Calculated properties

HSE06 hybrid DFT run on tetragonal Sn4S5 [I4/m], under biaxial strain of +2.4% in the (110) plane (remark: doubtful: the cells may differ in a second way, such as a distortion that only some of them made, so their differences needn't come from the stated change) finished: cell volume per atom = 25 Å^3/atom
r2SCAN+rVV10 with HSE06 band edges run on CaFI on In2Se3-tet finished: conduction band step from In2Se3-tet to CaFI = 2.20 eV
r2SCAN+rVV10 and r2SCAN run on rhombohedral TlHoTe2 [R-3m] finished: frequency of the strongest IR mode = 106 1/cm, integrated molar absorption coefficient of the strongest IR band = 502 km/mol, total integrated IR intensity = 752 km/mol, ω_LO,max = 161 1/cm
PET-OMat-S (machine-learned potential) run on orthorhombic Fe5Ge [Cmmm] finished: frequency of the lowest Γ-point optical mode (negative values denote imaginary frequencies) = 98.59 1/cm